Ag2HgGeTeS3 (Cm) was studied in r2SCAN+rVV10, where its stiffness matrix element C46 equals -0.7 GPa.

Within r2SCAN+rVV10, AuGeF6 (P-1) is found to have a stiffness matrix element C11 of 91.1 GPa, a stiffness matrix element C12 of 14.6 GPa, a stiffness matrix element C13 of 36.7 GPa, a stiffness matrix element C22 of 47.0 GPa, a stiffness matrix element C23 of 23.8 GPa and a stiffness matrix element C33 of 61.9 GPa.

Within r2SCAN+rVV10, (AsCl4)(AsF6) (P4/n) is found to have a stiffness matrix element C11 of 31.3 GPa, a stiffness matrix element C12 of 5.0 GPa, a stiffness matrix element C13 of 11.6 GPa, a stiffness matrix element C33 of 28.2 GPa, a stiffness matrix element C44 of 8.5 GPa and a stiffness matrix element C66 of 4.6 GPa.

Within r²SCAN, Sc2Zr4In3 (C2/m) is found to have a stiffness matrix element C44 of 66.7 GPa, a stiffness matrix element C55 of 43.7 GPa, a stiffness matrix element C66 of 54.1 GPa, a stiffness matrix element C15 of 4.6 GPa, a stiffness matrix element C25 of 20.3 GPa and a stiffness matrix element C35 of -23.5 GPa.